Simulation summary

At the r2SCAN+rVV10 level, ScAlO3 perovskite (#62) shows a volume of the conventional unit cell (20 atoms) of 184.4 Å³.
According to MACE-MPA-0 (machine-learned potential), Cu3FeS4 (#121) has a unit-cell volume (16 atoms) of 286.1 Å³.
According to PBE+D3(BJ), cubic SrSnO3 has a unit cell volume of 69.57 Å³ and a number of formula units Z of 1.
According to r2SCAN+rVV10, gray As has a unit cell volume (hexagonal axes, 6 atoms) of 131.6 Å³.
According to r2SCAN+rVV10, Sn4PoSe3 (#221) has a cell volume (Z = 1) of 230.6 Å³.
According to r2SCANh, Y2FeCrO6 (P21/c) has a unit cell volume (20 atoms) of 220.4 Å³ and a volume per atom of 11.02 Å³.
According to mBEEF, NdPt2Si2 (I4/mmm) has a cell volume of 173.4 Å³, a number of formula units Z of 2 and a volume per atom of 17.34 Å³.
According to r2SCAN+rVV10, CsPt3CdIn4 (#115) has a unit cell volume (Z = 2) of 437.4 Å³.
At the PBEsol level, Sr2SiO4 (I4/mmm) shows a volume of the unit cell of 166.1 Å³, a number of formula units Z of 2 and a volume per atom of 11.86 Å³.
At the PBEsol level, Ag2HgGeS2Te2 (#39) shows a unit cell volume (Z = 4) of 851.0 Å³.
At the rev-vdW-DF2 level, SnSc4Te7 (#164) shows a unit-cell volume of 361.3 Å³ and a number of formula units Z of 1.
According to r2SCAN, Co7Pt (#225) has a unit cell volume (32 atoms) of 370.2 Å³.